First-principles data

Within DFT (PBE), Ba4PbTi5O15 in #123 is found to have a volume of the unit cell (Z = 1) of 322.2 Å³.